DFT results

## ZrAg₂In [F4̄3m]
DFT-PBEsol results
bulk modulus B_0: 112 GPa